r2SCAN+rVV10 with HSE06 band edges run on Ti₃Pb₂O₈ in C2/m, #12, thallium dopant on a lead site, at the defect's most favorable μ limit finished: formation energy with Fermi level in mid gap = -0.08 eV
r2SCAN+rVV10 shifted to the HSE06 gap run on C₄H₄ClNOS in P2₁/c, #14 finished: onset of direct absorption at 1 per μm = 4.30 eV, theoretical onset above band gap = 0.14 eV, onset of direct absorption at 10 per μm = 4.33 eV, direct absorption at 589 nm = 0.00 per μm, efficiency of an ideal solar cell 0.5 μm thick by direct absorption = 0.0 %
DFT-r2SCAN run on AgPd₈Sr₃ in R3m, #160 finished: states at the Fermi level = 0.53 per eV per atom
DFT-PBEsol run on (111) CrMo₂B₂ surface in P4/mbm, #127, spin polarization neglected finished: surface energy = 3.7 J/m2